compound  symmetry  method  result
Hg2CrPaO6  R-3  r2SCAN+U  hole mass (in the ab plane) 2.8 m_e; hole mass (along c) 2.6 m_e
MnPO4  C2/c  r2SCAN+U  hole mass (at 12° from the normal to the bc plane) 2.4 m_e; hole mass (at 12° from c) 3.0 m_e; hole mass (along b) 3.3 m_e
TlHF3  C2/c  r2SCAN  hole mass (at 3° from c) 0.91 m_e; hole mass (along b) 1.8 m_e; hole mass (at 3° from the normal to the bc plane) 5.7 m_e
C6H4N2O5  P2_12_12_1  r2SCAN+rVV10  hole mass (along a) 0.64 m_e